Task: estimate the DFT-r2SCAN result for FeRh5Pt4 in P4/mmm, tetragonal.
Answer: log moment slope with log volume 1.50 and hydrostatic bulk modulus 261 GPa

Q: What does r²SCAN+rVV10 give for Ba6PdSe5 in C2/m, monoclinic?
A: The energy above hull is 41 meV/atom, the cohesive energy is 4.66 eV/atom and the density is 5.14 g/cm³.

Q: What does DFT-HSE06 give for the (V(O) + V(O)) complex in alpha-alumina in R-3c, rhombohedral (remark: v_O–v_O(-4) may not be converged; the host may rearrange around v_O–v_O(-4))?
A: The binding energy (positive if they attract) (v_O(-2) + v_O(-2) → v_O–v_O(-4)) is 1.12 eV.

Task: estimate the DFT-r2SCAN result for FeIr in Pnma.
Answer: states at Fermi level with spin-orbit coupling 0.75 per eV per atom and cohesive energy with spin-orbit coupling 5.58 eV/atom

Q: What does DFT-r2SCAN give for YMnPdSi2 in I-4m2, tetragonal?
A: The states at the Fermi level per eV per atom of its element (Y 4d) is 0.33, the states at the Fermi level per eV per atom of its element (Mn 3d) is 0.47, the states at the Fermi level per eV per atom of its element (Pd 4d) is 0.19 and the states at the Fermi level per eV per atom of its element (Si 3p) is 0.21.

Q: What does r²SCAN with HSE06 band edges give for an Ag(Ta) center in AgTaO3 (silver tantalate) in R-3c, rhombohedral (μ_i fixed by the host's decomposition phases)?
A: The formation energy with Fermi level in mid gap is 1.58 eV.

Q: What does DD-r²SCANH give for BaMg2As2O8 in R-3, rhombohedral (at a pressure of 3 GPa)?
A: The calculated smallest direct gap is 7.653 eV.

Task: estimate the DFT-r2SCAN result for BaZn4Sn3 in P4/mmm, tetragonal.
Answer: states at Fermi level with spin-orbit coupling 0.27 per eV per atom

Q: What does r²SCAN+rVV10 give for the (10-11) surface of RbBiS2 in R-3m, rhombohedral?
A: The surface energy is 0.42 J/m2.

Task: estimate the r²SCAN+rVV10 result for FrSbCl6 in C2/c, monoclinic.
Answer: electron mass (normal to the bc plane) 1.3 m_e, electron mass (along b) 2.8 m_e and electron mass (along c) 4.0 m_e

Task: estimate the DFT-r2SCAN result for Mn3Co2 in R-3m, rhombohedral.
Answer: density 7.61 g/cm³, energy above competing phases 85 meV/atom, cohesive energy 3.95 eV/atom and states at Fermi level 0.71 per eV per atom

Q: What does DFT-PBEsol give for AgInGa2 in Pmm2 (remark: without LO-TO splitting)?
A: The top optical phonon is 147 cm-1.

Task: estimate the DFT-HSE06 result for Cs2Gd2SeS3 in P3m1, trigonal.
Answer: calculated least direct gap 2.74 eV

Q: What does DFT-HSE06 give for V6B3C in C2/m, monoclinic?
A: The calculated band gap is 0.00 eV.

Task: estimate the r²SCAN+U result for CaMn2O4 in Pbcm, orthorhombic (at T = 300 K).
Answer: cubic forces at classical thermal displacements percent of harmonic 15, four phonon percent of heat carrying phonons scattering 11 and tunnelling percent of conductivity 9

Task: estimate the r²SCAN+U+rVV10 result for MnBr2 (manganese(II) bromide) in P-3m1, trigonal (at T = 300 K).
Answer: median speed (heat carriers along the worst direction) 1.2 km/s and median lifetime (heat carriers along the worst direction) 21 ps

Task: estimate the DFT-r2SCAN result for CuS in P63mc (-2.4% biaxial strain in the (0001) plane).
Answer: density of states within about 0.4 eV of the Fermi level 0.731 states/eV per atom and mean in-plane stress, positive in tension -2.870 GPa

Task: estimate the DFT-r2SCAN result for Sn2TeO5 in P-421c, tetragonal.
Answer: mean electron mass 2.52 m_e

Q: What does DFT-r2SCAN give for HfZn2Si in P4/mmm?
A: The states at the Fermi level is 0.28 per eV per atom.

Task: estimate the r²SCAN+rVV10 result for Cd3(TeO3)2Cl2 in C2/m, monoclinic.
Answer: mean Bader basin volume (Cd) 16.0 Å³, mean Bader basin volume (Te) 19.8 Å³, mean Bader basin volume (Cl) 30.6 Å³ and mean Bader basin volume (O) 15.2 Å³

Task: estimate the r²SCAN+rVV10 result for ordered In0.2Ga0.8Sb in R3m, rhombohedral (at T = 300 K).
Answer: lattice thermal conductivity (a) 17 W/(m K), lattice thermal conductivity (b) 17 W/(m K) and lattice thermal conductivity (c) 11 W/(m K)
Measurements on In0.2Ga0.8Sb (alloy, F-43m) find a thermal conductivity of 0.068 W/(cm K) (polycrystal, 300 K).

Task: estimate the r²SCAN+rVV10 result for LaMoB4 in Cmmm.
Answer: density 6.66 g/cm³, energy above competing phases 44 meV/atom, cohesive energy 6.44 eV/atom and states at Fermi level 0.03 per eV per atom

Q: What does r²SCAN shifted to the HSE06 gap give for Cu3Ti2Nb2O12 in C2/m, monoclinic?
A: The refractive index at 589 nm (nearly perpendicular to the ab plane) is 2.48, the refractive index at 589 nm (along b) is 2.50 and the refractive index at 589 nm (at 3° from a) is 2.50.

Task: estimate the DFT-r2SCAN result for CaMgAgAuCd in C2221, orthorhombic.
Answer: lowest optical phonon at the zone centre (negative if imaginary) 31.61 cm⁻¹

Task: estimate the r²SCAN+rVV10 with HSE06 band edges result for Cmc21 WP2(010) on I41/amd GdVO4(110) (remark: this method failed a lab check: a barrier's change between two metals on one substrate; 4f levels left out).
Answer: electron barrier 0.42 eV and hole barrier 4.04 eV

Q: What does r²SCAN+U give for AcZnPuO6 in P312, trigonal?
A: The net moment is 0.11 μB/atom.

Q: What does PBEsol with spin–orbit coupling give for LaNiZnSn2 in P4/nmm, tetragonal?
A: The phonon-limited resistivity at 300 K is 21.0 μΩ cm.

Task: estimate the DFT-r2SCAN result for PdCuGe in C2/m, monoclinic.
Answer: energy of formation -0.20 eV/atom

Task: estimate the r²SCAN with HSE06's shift result for amorphous 22.1Ga2O3–20.7In2O3–30SnO2–27.1ZnO (mol%) (remark: a learned potential made the glass).
Answer: refractive index at 633 nm 2.034

Q: What does DFT-r2SCAN give for a Mn(Co) center (site 1 of 2) in Ti6Co7Al16 in Fm-3m, cubic (1-in-7 replacement)?
A: The density of states within about 0.4 eV of the Fermi level is 0.642 states/eV per atom, the spin polarisation near the Fermi level is -26.52 %, the net spin moment of the cell is 4.975 μB and the largest spin moment on one atom is 2.356 μB.

Task: estimate the DFT-r2SCAN result for CaSc3Pd8 in R3m, rhombohedral.
Answer: states at the Fermi level per eV per atom of its element (Ca 3d) 0.21, states at the Fermi level per eV per atom of its element (Sc 3d) 0.67 and states at the Fermi level per eV per atom of its element (Pd 4d) 0.29

Task: estimate the r²SCAN+rVV10 result for a-Zn14.29Ga28.57O57.14 (remark: a learned potential made the glass).
Answer: electronic dielectric constant 3.69 and static dielectric constant 11.7